r²SCAN, harmonic run on ZrGeO4 in I41/a finished: first phonon band gap edge ratio from r2SCAN (upper/lower, 1 when there is no gap) = 1.02, zero-point energy (r2SCAN) = 77.2 meV atom⁻¹, S_vib(298 K, r2SCAN) = 94.8 J/(mol K)
r²SCAN, harmonic run on Cu2GaAlS4 in I-4 finished: first phonon band gap edge ratio from r2SCAN (upper/lower, 1 when there is no gap) = 1.16, zero-point energy (r2SCAN) = 43.7 meV atom⁻¹, S_vib(298 K, r2SCAN) = 223.2 J/(mol K)
r²SCAN, harmonic run on rhombohedral La2ScAlO6 in R-3 finished: first phonon band gap edge ratio from r2SCAN (upper/lower, 1 when there is no gap) = 1.08, zero-point energy (r2SCAN) = 63.7 meV atom⁻¹, S_vib(298 K, r2SCAN) = 203 J/(mol K)
r²SCAN, harmonic run on orthorhombic Zr3ZnO in Cmcm finished: first phonon band gap edge ratio from r2SCAN (upper/lower, 1 when there is no gap) = 1.57, zero-point energy (r2SCAN) = 38.8 meV atom⁻¹, S_vib(298 K, r2SCAN) = 145.0 J/(mol K)
r²SCAN, harmonic run on NiPtGe2 in P21/m finished: first phonon band gap edge ratio from r2SCAN (upper/lower, 1 when there is no gap) = 1.06, zero-point energy (r2SCAN) = 29.5 meV atom⁻¹, S_vib(298 K, r2SCAN) = 137.6 J/(mol K)
r²SCAN, harmonic run on trigonal Pt7Al3O6 in P-3m1 finished: first phonon band gap edge ratio from r2SCAN (upper/lower, 1 when there is no gap) = 1, zero-point energy (r2SCAN) = 65.9 meV atom⁻¹, S_vib(298 K, r2SCAN) = 358 J/(mol K)
r²SCAN, harmonic run on rhombohedral Sc17B36Sb in R-3m finished: first phonon band gap edge ratio from r2SCAN (upper/lower, 1 when there is no gap) = 1, zero-point energy (r2SCAN) = 89.9 meV atom⁻¹, S_vib(298 K, r2SCAN) = 632 J/(mol K)
r²SCAN, harmonic run on monoclinic LiLuScTaO6 in Pm finished: first phonon band gap edge ratio from r2SCAN (upper/lower, 1 when there is no gap) = 1.01, zero-point energy (r2SCAN) = 67.7 meV atom⁻¹, S_vib(298 K, r2SCAN) = 186 J/(mol K)
r²SCAN+rVV10, harmonic run on orthorhombic Cu2MgIn2S5 in C2221 finished: first phonon band gap edge ratio from r2SCAN (upper/lower, 1 when there is no gap) = 1.14, zero-point energy (r2SCAN) = 38.1 meV atom⁻¹, S_vib(298 K, r2SCAN) = 315 J/(mol K)
r²SCAN, harmonic run on tetragonal Sc4Al2O in I4/mmm finished: first phonon band gap edge ratio from r2SCAN (upper/lower, 1 when there is no gap) = 1.27, zero-point energy (r2SCAN) = 44.5 meV atom⁻¹, S_vib(298 K, r2SCAN) = 177.1 J/(mol K)
r²SCAN, harmonic run on ScHf3N4 in Pm-3m, element: Sc finished: first phonon band gap edge ratio from r2SCAN (upper/lower, 1 when there is no gap) = 1.45, zero-point energy (r2SCAN) = 63.0 meV atom⁻¹, S_vib(298 K, r2SCAN) = 161.6 J/(mol K), centroid of the Sc-projected phonon DOS calculated with r2SCAN = 280 cm-1, mean force constant of Sc (r2SCAN) = 217 N/m, r2SCAN rms vibrational amplitude of Sc per Cartesian direction at 0 K = 0.0378 angstrom
r²SCAN, harmonic run on orthorhombic YSnSi in Cmcm, element: Sn finished: first phonon band gap edge ratio from r2SCAN (upper/lower, 1 when there is no gap) = 1.05, zero-point energy (r2SCAN) = 30.6 meV atom⁻¹, S_vib(298 K, r2SCAN) = 103.5 J/(mol K), centroid of the Sn-projected phonon DOS calculated with r2SCAN = 110 cm-1, mean force constant of Sn (r2SCAN) = 99 N/m, r2SCAN rms vibrational amplitude of Sn per Cartesian direction at 0 K = 0.0395 angstrom
r²SCAN+rVV10, harmonic run on La2CuSbSe4S in Pnma finished: first phonon band gap edge ratio from r2SCAN (upper/lower, 1 when there is no gap) = 1.07, zero-point energy (r2SCAN) = 23.3 meV atom⁻¹, S_vib(298 K, r2SCAN) = 376.2 J/(mol K)
r²SCAN+rVV10, harmonic run on monoclinic P12O25 in P21/m finished: first phonon band gap edge ratio from r2SCAN (upper/lower, 1 when there is no gap) = 1.12, zero-point energy (r2SCAN) = 100.0 meV atom⁻¹, S_vib(298 K, r2SCAN) = 540 J/(mol K)
r²SCAN, harmonic run on tetragonal LaVO4 finished: first phonon band gap edge ratio from r2SCAN (upper/lower, 1 when there is no gap) = 1.06, zero-point energy (r2SCAN) = 68.4 meV atom⁻¹, S_vib(298 K, r2SCAN) = 127.8 J/(mol K)
r²SCAN, harmonic run on cubic Lu3HfN4 in Pm-3m finished: first phonon band gap edge ratio from r2SCAN (upper/lower, 1 when there is no gap) = 1.46, zero-point energy (r2SCAN) = 57.1 meV atom⁻¹, S_vib(298 K, r2SCAN) = 181.6 J/(mol K)